DFT results

r2SCAN+D3(BJ) gives zinc-blende MgSe (F-43m) (+2.4% biaxial strain in the (111) plane) a static k value of 6.8.